Simulation summary

Within DFT-r2SCAN, CaLaRu4P4 (Cmmm) is found to have a cell volume (Z = 2) of 345.4 Å³ and a volume per atom of 17.27 Å³. Within GFN1-xTB (tight binding), HfTi4C5 (R-3m) is found to have a unit cell volume (hexagonal axes) of 306.9 Å³ and a number of formula units Z of 3.